Simulation summary

r2SCAN meta-GGA predicts that Cu2SnF8 (C2/m) has a magnitude of the spin contribution to the copper magnetic moment in the presence of SOC of 0.77 μB.
vdW-DF-cx predicts that Zr3Sc2Zn (P4/mmm) has a mean density of states in a window of roughly ±0.2 eV centred on E_F of 1.119 states/eV per atom.
r2SCAN meta-GGA predicts that V3Ru4Ge (R-3m) has a bare plasma frequency ω_pl of 3.06 eV, an rms band velocity at the Fermi level of 2.54 ×10⁵ m/s, an electrical resistivity times electron MFP of 14.4 ×10⁻¹⁶ Ω m², a smallest principal plasma frequency of 2.15 eV, a max. plasma freq. of 3.42 eV and a figure of merit ρλ along the optimal transport axis of 12.0 ×10⁻¹⁶ Ω m².
r²SCAN with HSE06 band edges gives Cl on O's site in RbSn2(PO4)3 (R-3) (site 18f at 0.09 0.86 0.7) a zero-phonon line energy E_ZPL for capture of a hole by the defect with charge -1 of 4.40 eV, an E_rel (h⁺ capture at q = -1) of 1.55 eV, a mean phonon energy E_ph for capture of a hole by the -1 charge state of 63 meV, a classical barrier ΔE_b for non-radiative hole capture in the -1 charge state of 1.31 eV, a peak emission energy E_em for hole capture at charge -1 (if radiative) of 2.85 eV and a photoluminescence linewidth at 300 K for recombination of a valence-band hole with the defect in charge state -1 of 0.80 eV.